Calculated properties

* Li2MgTiO4 in C2/m: r2SCAN+U theoretical least direct gap 3.34 eV
* La₅MnOs₃O₁₆ in P1̄: HSE theoretical least direct gap 2.06 eV
* LaHS in P6₃/mmc: r²SCAN theoretical least direct gap 2.70 eV
* CsInBr₃ in P1̄: r2SCAN+rVV10 theoretical least direct gap 3.20 eV
* PuNb₂O₈ in C2/m: HSE theoretical least direct gap 3.23 eV
* chalcopyrite BeSnAs₂: HSE06+D3 theoretical least direct gap 1.42 eV, density 5.45 g/cm³, energy above competing phases -72 meV/atom
* NaTlAgCl3 in P21/m: HSE theoretical least direct gap 3.43 eV, theoretical band gap with spin-orbit coupling 3.38 eV, theoretical least direct gap with spin-orbit coupling 3.38 eV
* LiAl₂SiB₆O₁₃(OH)₃ in Cm: HSE theoretical least direct gap 7.73 eV
* Mg4VO5 in C2/m: r2SCAN+U theoretical least direct gap 2.73 eV
* KBe₂NpBr₈ in R3̄: r2SCAN+rVV10 theoretical least direct gap 1.93 eV, theoretical band gap with spin-orbit coupling 1.88 eV
* LiTaO3 in P4/mbm: HSE theoretical least direct gap 4.25 eV, theoretical band gap with spin-orbit coupling 3.75 eV, theoretical least direct gap with spin-orbit coupling 4.06 eV; vs experiment: LiTaO3 (R3c): smallest direct gap = 4.9 eV (298 K), band gap = 4.8 eV
* K₂DyTmSe₄ in P2/m: HSE (remark: 4f levels left out) theoretical least direct gap 2.72 eV
* Ca₂Mn(AsO₄)₂·2H₂O in P2₁/c: HSE theoretical least direct gap 4.25 eV
* SmTaON2 in Pmn21: HSE (remark: 4f levels left out) theoretical least direct gap 2.51 eV
* Sc₂Se₂S in C2/m: r2SCANh theoretical least direct gap 2.38 eV, theoretical band gap with spin-orbit coupling 1.46 eV, density 4.02 g/cm³, energy above competing phases 8 meV/atom
* Sr₂CdO₂I₂ in C2/m: HSEsol theoretical least direct gap 4.30 eV, density 5.41 g/cm³, energy above competing phases -45 meV/atom
* Rb₂RuBr₄Cl₂ in C2/m: HSE theoretical least direct gap 1.77 eV
* chloromenite (Cu₉O₂(SeO₃)₄Cl₆): HSE theoretical least direct gap 2.87 eV
* YMgAuO₃ in P2₁/c: r²SCAN theoretical least direct gap 2.32 eV
* LaNCl3 in P-1: HSE theoretical least direct gap 5.83 eV, theoretical band gap with spin-orbit coupling 5.73 eV
* Ba₂CaUO₆ in P2₁/c: r²SCAN theoretical least direct gap 2.47 eV, theoretical band gap with spin-orbit coupling 2.15 eV
* Cd₂Fe₂O₇ in Fd3̄m: HSE theoretical least direct gap 0.87 eV
* Tl₃Ag(SeO₄)₂ in P3̄m1: HSE theoretical least direct gap 4.25 eV, theoretical band gap with spin-orbit coupling 4.06 eV, theoretical least direct gap with spin-orbit coupling 4.14 eV
* CsLa2AgSe4 in C2/m: HSE theoretical least direct gap 0.90 eV, theoretical band gap with spin-orbit coupling 0.57 eV
* HgMnPoO6 in P312: HSE theoretical least direct gap 1.60 eV, theoretical band gap with spin-orbit coupling 1.35 eV
* SrHoCuS3 in Cmcm: HSE (remark: 4f levels left out) theoretical least direct gap 2.46 eV
* CaGe₃S₄ in Pm: HSE theoretical least direct gap 1.13 eV, theoretical band gap with spin-orbit coupling 1.09 eV
* Ba2BS6 in P21/c: HSE theoretical least direct gap 3.24 eV, theoretical band gap with spin-orbit coupling 3.24 eV
* FeMo3S4 in P-1: r²SCAN theoretical least direct gap 0.52 eV
* SrLaCuSeS₂ in Cmcm: HSE theoretical least direct gap 2.38 eV, theoretical band gap with spin-orbit coupling 2.23 eV
* C₄H₅ON₂I in P1̄: HSE theoretical least direct gap 4.80 eV, theoretical band gap with spin-orbit coupling 4.57 eV, theoretical least direct gap with spin-orbit coupling 4.78 eV
* Li₂HgMnBr₆ in R3: HSE theoretical least direct gap 2.68 eV, theoretical band gap with spin-orbit coupling 2.66 eV